1. film of calcium (100) on scandium trialuminide (100), coincidence cell 2: r2SCAN+rVV10 work of separation 1.62 J/m², shortest distance across 2.97 Å, contact potential -1.61 eV
2. film of palladium monosilicide (011) on strontium orthotitanate (001): r2SCAN+rVV10 (remark: this method failed a lab check: work of separation) work of separation 1.40 J/m²
3. film of rhombohedral barium titanate (11-20) on zinc selenide (110): r2SCAN+rVV10 work of separation 1.04 J/m², shortest distance across 2.01 Å, interface dipole -1.98 eV
4. film of lanthanum oxyorthosilicate (10-1) on LaSb5O12 (10-14): r2SCAN+rVV10 work of separation 0.94 J/m², shortest distance across 2.08 Å, interface dipole -1.90 eV
5. film of palladium (100) on zinc aluminate (110): r2SCAN+rVV10 (remark: this method failed a lab check: work of separation) work of separation 1.47 J/m²
6. Ag(111) on Mg-ended KMgF3(001) (cubic perovskite structure): r2SCAN+rVV10 (remark: this method failed a lab check: a work of adhesion's change between two substrates) work of separation 0.45 J/m², work of adhesion (at most twice the metal's surface energy) 0.45 J/m², contact angle 129 degrees
7. film of strontium molybdate (001) on strontium peroxide (001): r2SCAN+rVV10 work of separation 0.47 J/m², shortest distance across 2.50 Å, interface dipole 0.39 eV
8. film of silicon (100) on Mg2NF (001): r2SCAN+rVV10 work of separation 1.28 J/m², shortest distance across 1.81 Å, interface dipole 2.14 eV
9. film of Mo3Al2C (100) on FeNi3 (100): r2SCAN+rVV10 work of separation 4.18 J/m², shortest distance across 1.94 Å, contact potential -0.67 eV
10. N-terminated tungsten carbide-type tantalum nitride (0001) with a CuPd (110) overlayer: r2SCAN+rVV10 work of separation 2.64 J/m², work of adhesion (at most twice the metal's surface energy) 2.64 J/m², contact angle 69 degrees, spacing 1.77 Å
11. film of niobium-germanium (111) on rhodium (111): r2SCAN+rVV10 work of separation 4.68 J/m², shortest distance across 2.47 Å, contact potential -1.56 eV
12. Pm-3m TbMg(100) on Fm-3m TaN(100): r2SCAN+rVV10 work of separation 2.43 J/m², shortest distance across 2.24 Å, contact potential -0.157 eV
13. film of RbHoO2 (0001) on InGaO3 (10-10): r2SCAN+rVV10 work of separation 0.403 J/m², shortest distance across 3.21 Å, interface dipole -2.92 eV
14. film of silver subfluoride (01-11) on vanadium pentoxide (001): r2SCAN+rVV10 (remark: this method failed a lab check: work of separation) work of separation 0.69 J/m²
15. bixbyite-type indium oxide (110) with a thallium (0001) overlayer: r2SCAN+rVV10 (remark: this method failed a lab check: a work of adhesion's change between two substrates) work of separation 1.11 J/m², work of adhesion (at most twice the metal's surface energy) 0.938 J/m², contact angle 0 degrees
16. film of yttrium orthosilicate (20-1) on BaAl2Te4 (100): r2SCAN+rVV10 work of separation 0.51 J/m², shortest distance across 2.57 Å, interface dipole -0.75 eV
17. film of cadmium telluride (110) on indium antimonide (110): r2SCAN+rVV10 work of separation 0.89 J/m², shortest distance across 2.78 Å, interface dipole 0.11 eV
18. Pb(111) on LaAlO3(10−10) (rhombohedral perovskite structure): r2SCAN+rVV10 (remark: this method failed a lab check: a work of adhesion's change between two substrates) work of separation 0.52 J/m², work of adhesion (at most twice the metal's surface energy) 0.52 J/m², contact angle 83 degrees
19. I4/m Zr5Te4(100) on Pm-3m Ca3PN(110): r2SCAN+rVV10 (remark: this method failed a lab check: work of separation) work of separation 0.38 J/m²
20. film of δ-NbN (100) on Gd2BiO2 (001): r2SCAN+rVV10 work of separation 1.75 J/m², shortest distance across 2.50 Å, contact potential -0.760 eV
21. C2/m CuAl(10-1) on I4/mmm TiH2(101): r2SCAN+rVV10 work of separation 1.89 J/m², shortest distance across 1.66 Å, contact potential 0.317 eV
22. film of nickel germanide (001) on rhombohedral gallium oxide (01-12): r2SCAN+rVV10 (remark: this method failed a lab check: work of separation) work of separation 1.43 J/m²
23. film of silicon (100) on cubic lead titanate (100): r2SCAN+rVV10 work of separation 2.26 J/m², shortest distance across 1.75 Å, interface dipole 1.38 eV
24. film of scandium diboride (0001) on indium phosphide (111)B: r2SCAN+rVV10 (remark: this method failed a lab check: work of separation) work of separation 3.23 J/m²